Simulation summary

r2SCAN run on antiperovskite CInTi3 finished: total magnetic moment per formula unit = 0.00 μB
r2SCAN run on cubic BaZrO3 (Pm-3m) finished: net magnetic moment = 0.00 μB per formula unit
PBEsol+SOC run on Co2Fe8GaSn (I4/mmm) (remark: another spin order may be lower) finished: total magnetic moment = 21.70 μB/formula unit
r2SCAN run on Ag3NaO4 (P2_1/c) finished: magnetic moment per formula unit = 0.00 μB
PBEsol+U run on IrMoO6Ru (P3m1) (remark: another spin order may be lower) finished: magnetic moment = 1.97 μB per formula unit
LDA run on CsSeS (P-1) finished: total magnetic moment = 0.00 μB/formula unit
HSE06 run on ClS4Sb3 (C2/m) finished: total spin moment = 0.00 μB per formula unit
r2SCAN run on Fe4KN4 (I4/m) finished: magnetic moment = 0.00 μB/formula unit
r2SCAN+U run on F6K2NiPd (P4/mmm) finished: total spin moment = 0.00 μB/formula unit
r2SCAN run on AlSbTeZn (Pmm2) finished: net magnetic moment = 0.00 μB/formula unit
r2SCAN+rVV10 run on Bi14O26Te7 (Fmm2) finished: total spin moment per formula unit = 0.00 μB
PBE+U run on As10Ca9EuMg5 (Cm) (remark: another spin order may be lower) finished: net magnetic moment = 7.0 μB/formula unit